Computed values

formula & symmetry & functional & interband ε2 (3 eV) & interband ε2 (5 eV) \\
\hline
La3Cu4Ga4 & Immm & r²SCAN & 8.7 & 7.7 \\
La3CuAl3 & C2/m & r²SCAN & 12 & 6.7 \\